Calculated properties

* In$_{4}$Ag$_{2}$Mg$_{5}$ in Pbam, No. 55: r2SCAN meta-GGA calculated energy gap 0.00 eV